When As on Si's site in pseudocubic Si3P4 (P-43m) (in the growth that favours it most) is calculated with r²SCAN with HSE06 band edges (remark: further charges may be stable), the formation energy (charge +1, Fermi level at VBM) is 0.37 eV and the formation energy (charge 0, Fermi level at VBM) is 1.34 eV.
When substitutional Ho on the Zn site in ZnGaON (Pca21) (host decomposition products as atomic reservoirs) is calculated with r²SCAN with HSE06 band edges (remark: further charges may be stable), the formation energy (charge +1, Fermi level at VBM) is -0.32 eV and the formation energy (charge 0, Fermi level at VBM) is 2.33 eV.
We ran r²SCAN+rVV10 with HSE06 band edges on antisite Mo on the W sublattice in WMoS4 (P-6m2) (under the most favorable growth conditions for the defect) and found that its formation energy (charge 0, Fermi level at VBM) is -0.06 eV.
When substitutional Zr on the La site in NaLaGa4S8 (Fddd) (8a site (0.12, 0.12, 0.12), most favorable growth conditions for the defect) is calculated with r²SCAN with HSE06 band edges, the formation energy (charge +1, Fermi level at VBM) is -0.59 eV, the formation energy (charge 0, Fermi level at VBM) is 1.43 eV and the formation energy (charge -1, Fermi level at VBM) is 4.86 eV.
We ran r²SCAN+rVV10 with HSE06 band edges on substitutional Li on the Cd site in HgCdTe2 (Pmn21) (under the most favorable growth conditions for the defect) and found that its formation energy (charge +1, Fermi level at VBM) is 0.91 eV, its formation energy (charge 0, Fermi level at VBM) is 0.60 eV and its formation energy (charge -1, Fermi level at VBM) is 0.64 eV.
We ran r²SCAN+rVV10 with HSE06 band edges on substitutional Fe on the In site in CuAu-ordered InAlAs2 (P-4m2) (under the most favorable growth conditions for the defect) and found that its formation energy (charge +2, Fermi level at VBM) is 1.95 eV, its formation energy (charge +1, Fermi level at VBM) is 1.36 eV, its formation energy (charge 0, Fermi level at VBM) is 1.05 eV, its formation energy (charge -1, Fermi level at VBM) is 1.90 eV and its formation energy (charge -2, Fermi level at VBM) is 3.82 eV.
When H at an interstitial site in CdSiAsP (I212121) (under the most favorable growth conditions for the defect) is calculated with r²SCAN with HSE06 band edges, the formation energy (charge +1, Fermi level at VBM) is 0.54 eV and the formation energy (charge -1, Fermi level at VBM) is 2.89 eV.
We ran r²SCAN with HSE06 band edges on substitutional Si on the Ga site in cubic gallium monophosphide (under the most favorable growth conditions for the defect) and found that its formation energy (charge +1, Fermi level at VBM) is -0.83 eV, its formation energy (charge 0, Fermi level at VBM) is 1.19 eV and its formation energy (charge -1, Fermi level at VBM) is 3.68 eV.
When Mg on Y's site in Y2Se3 (Fddd) (site 16g at 0.12 0.12 0.04, in the growth that favours it most) is calculated with r²SCAN+rVV10 with HSE06 band edges (remark: further charges may be stable), the formation energy (charge +1, Fermi level at VBM) is 1.48 eV, the formation energy (charge 0, Fermi level at VBM) is 1.26 eV and the formation energy (charge -1, Fermi level at VBM) is 1.64 eV.
We ran r²SCAN with HSE06 band edges on a vacancy on the Sr sublattice in strontium nitride fluoride (Sr2NF) (Fd-3m) (under the most favorable growth conditions for the defect) and found that its formation energy (charge -2, Fermi level at VBM) is 5.72 eV.
We ran r²SCAN with HSE06 band edges on substitutional Ni on the Li site in Li7TaO6 (R3) (9b lattice site, (x, y, z) = (0.02, 0.73, 0.56), growth limit where this defect forms most easily) and found that its formation energy (charge +3, Fermi level at VBM) is -3.05 eV, its formation energy (charge +2, Fermi level at VBM) is -2.79 eV, its formation energy (charge +1, Fermi level at VBM) is -1.52 eV, its formation energy (charge 0, Fermi level at VBM) is 1.74 eV and its formation energy (charge -1, Fermi level at VBM) is 6.19 eV.
When substitutional Se on the Sb site in half-Heusler ScNiSb (F-43m) (under the most favorable growth conditions for the defect) is calculated with r²SCAN with HSE06 band edges, the formation energy (charge +1, Fermi level at VBM) is 1.02 eV and the formation energy (charge 0, Fermi level at VBM) is 1.38 eV.
When substitutional Ni on the Ga site in β-gallium sesquioxide (C2/m) (4i, frac. coords. 0.34 0 0.19, growth conditions minimizing the defect's E_form) is calculated with r²SCAN with HSE06 band edges, the formation energy (charge +1, Fermi level at VBM) is -0.57 eV, the formation energy (charge 0, Fermi level at VBM) is 1.05 eV and the formation energy (charge -1, Fermi level at VBM) is 3.32 eV.
We ran r²SCAN+rVV10 with HSE06 band edges on substitutional Zr on the Y site in YCuTe2 (P3m1) (under the most favorable growth conditions for the defect) and found that its formation energy (charge +1, Fermi level at VBM) is 0.48 eV, its formation energy (charge 0, Fermi level at VBM) is 1.17 eV, its formation energy (charge -1, Fermi level at VBM) is 2.33 eV, its formation energy (charge -2, Fermi level at VBM) is 3.70 eV and its formation energy (charge -3, Fermi level at VBM) is 5.34 eV.
We ran r²SCAN with HSE06 band edges on a vacancy on the Se sublattice in CdZn4Se4S (Imm2) (Wyckoff 4d, x = 0, y = 0.3, z = 0.27, most favourable chemical potentials for this defect) (remark: further charges may be stable) and found that its formation energy (charge +2, Fermi level at VBM) is -0.53 eV, its formation energy (charge +1, Fermi level at VBM) is 1.38 eV and its formation energy (charge 0, Fermi level at VBM) is 2.39 eV.
When antisite Cl on the O sublattice in RbZn2(BO3)Cl2 (R32) (under the most favorable growth conditions for the defect) is calculated with r²SCAN with HSE06 band edges, the formation energy (charge +1, Fermi level at VBM) is -1.17 eV, the formation energy (charge 0, Fermi level at VBM) is 3.28 eV and the formation energy (charge -1, Fermi level at VBM) is 6.57 eV.
When H at an interstitial site in α-beryllium diiodide (Ibam) (under the most favorable growth conditions for the defect) is calculated with r²SCAN+rVV10 with HSE06 band edges, the formation energy (charge +1, Fermi level at VBM) is 0.66 eV, the formation energy (charge 0, Fermi level at VBM) is 2.92 eV and the formation energy (charge -1, Fermi level at VBM) is 3.90 eV.
When substitutional N on the O site in La4SiO8 (Pnma) (4c position, (x, y, z) = (0.34, 0.25, 0.76), growth chemical potentials minimizing the defect's E_form) is calculated with r²SCAN with HSE06 band edges, the formation energy (charge 0, Fermi level at VBM) is 1.89 eV and the formation energy (charge -1, Fermi level at VBM) is 3.66 eV.
When a vacancy on the Cd sublattice in Cu2CdSiTe2Se2 (Fmm2) (under the most favorable growth conditions for the defect) is calculated with r²SCAN+rVV10 with HSE06 band edges, the formation energy (charge 0, Fermi level at VBM) is 1.47 eV, the formation energy (charge -1, Fermi level at VBM) is 1.51 eV and the formation energy (charge -2, Fermi level at VBM) is 1.69 eV.
We ran r²SCAN with HSE06 band edges on the Sn self-interstitial in tin(II) oxide carbodiimide (Sn2O(CN2)) (Pccn) (host decomposition products as atomic reservoirs) (remark: further charges may be stable) and found that its formation energy (charge +4, Fermi level at VBM) is 1.65 eV, its formation energy (charge +3, Fermi level at VBM) is 1.27 eV, its formation energy (charge +2, Fermi level at VBM) is 0.96 eV, its formation energy (charge +1, Fermi level at VBM) is 1.63 eV, its formation energy (charge 0, Fermi level at VBM) is 2.14 eV and its formation energy (charge -1, Fermi level at VBM) is 4.08 eV.
We ran r²SCAN with HSE06 band edges on substitutional N on the O site in CoBO3 (R-3c) (host decomposition products as atomic reservoirs) and found that its formation energy (charge +1, Fermi level at VBM) is 2.66 eV, its formation energy (charge 0, Fermi level at VBM) is 3.74 eV and its formation energy (charge -1, Fermi level at VBM) is 6.51 eV.
We ran r²SCAN with HSE06 band edges on substitutional Cl on the O site in scheelite-type zirconium(IV) silicate (under the most favorable growth conditions for the defect) (remark: further charges may be stable) and found that its formation energy (charge +1, Fermi level at VBM) is -1.29 eV and its formation energy (charge 0, Fermi level at VBM) is 3.67 eV.
When Li at an interstitial site in coesite (silicon(IV) oxide) (C2/c) (under the most favorable growth conditions for the defect) is calculated with r²SCAN with HSE06 band edges (remark: further charges may be stable), the formation energy (charge +1, Fermi level at VBM) is -3.53 eV and the formation energy (charge 0, Fermi level at VBM) is 2.80 eV.
When substitutional Mg on the Cu site in Cu2TiSe3 (C2/m) (4i, frac. coords. 0.04 0 0.16, growth conditions minimizing the defect's E_form) is calculated with r²SCAN with HSE06 band edges (remark: further charges may be stable), the formation energy (charge +1, Fermi level at VBM) is 0.51 eV and the formation energy (charge 0, Fermi level at VBM) is 1.25 eV.